First-principles data

La3Al11 (space group Immm) by r²SCAN => net magnetisation per formula unit 0.00 μ_B
Rh<sub>6</sub>AgGe<sub>3</sub>As (space group P-6m2) by r²SCAN => net magnetisation per formula unit 0.00 μ_B
Ti<sub>3</sub>Cu<sub>4</sub> (space group I4/mmm) by PBE => net magnetisation per formula unit 0.00 μ_B
Cs2RuCl6 (space group Fm-3m) by r2SCAN+rVV10 => net magnetisation per formula unit 0.00 μ_B
V<sub>2</sub>O<sub>5</sub> (divanadium pentoxide) (space group Cc) by r2SCAN+U => net magnetisation per formula unit 0.00 μ_B
LiSr<sub>4</sub>N<sub>2</sub>F<sub>3</sub> (space group C2/m) by r²SCAN => net magnetisation per formula unit 0.00 μ_B
La<sub>6</sub>FeTl<sub>2</sub> (space group C2/m) by r2SCAN+rVV10 => net magnetisation per formula unit 0.00 μ_B
La<sub>3</sub>Ga (space group Cmcm) by r²SCAN => net magnetisation per formula unit 0.00 μ_B
U<sub>3</sub>Ni<sub>3</sub>As<sub>4</sub> (space group I-43d) by r²SCAN => net magnetisation per formula unit 6.0 μ_B
alpha-lithium iron(II) phosphate by r²SCAN => net magnetisation per formula unit 0.00 μ_B
V<sub>6</sub>WFe (space group Amm2) by r²SCAN => net magnetisation per formula unit 1.10 μ_B
NiIr2 (space group Pnma) by HSE06 (remark: the magnetic order is undecided) => net magnetisation per formula unit 1.7 μ_B
NiRu<sub>3</sub>Co<sub>4</sub> (space group C222) by PBEsol (remark: another spin order may be lower) => net magnetisation per formula unit 3.84 μ_B
CoZnSn<sub>2</sub>O<sub>6</sub> (space group R3) by r²SCAN (remark: another spin order may be lower) => net magnetisation per formula unit 3.0 μ_B
Tl3In3VBr8 (space group R-3m) by r2SCAN+U+rVV10 => net magnetisation per formula unit 0.00 μ_B
Cr2Te3 (space group R-3) by r2SCAN+rVV10 => net magnetisation per formula unit 6.0 μ_B
RbK2InBi2 (space group Ibam) by r2SCAN+rVV10 => net magnetisation per formula unit 0.00 μ_B
Na<sub>2</sub>Ca<sub>3</sub>AuSb<sub>3</sub> (space group Imm2) by HSE06 => net magnetisation per formula unit 0.00 μ_B
Nb<sub>3</sub>MoPdHg<sub>3</sub>C<sub>2</sub> (space group P-3m1) by r²SCAN => net magnetisation per formula unit 0.00 μ_B
EuAu<sub>2</sub>Si<sub>2</sub> (space group I4/mmm) by PBE => net magnetisation per formula unit 0.00 μ_B
K<sub>3</sub>CuMo<sub>2</sub>O<sub>8</sub> (space group P2<sub>1</sub>/c) by r²SCAN => net magnetisation per formula unit 0.00 μ_B
U<sub>2</sub>N<sub>3</sub> (diuranium trinitride) (space group P-3m1) by rVV10 => net magnetisation per formula unit 3.00 μ_B
NaBiS<sub>2</sub> (sodium bismuth disulfide) (space group Fd-3m) by r²SCAN => net magnetisation per formula unit 0.00 μ_B
Pt<sub>3</sub>In<sub>2</sub>Sb (space group P2<sub>1</sub>2<sub>1</sub>2<sub>1</sub>) by r2SCAN+rVV10 => net magnetisation per formula unit 0.00 μ_B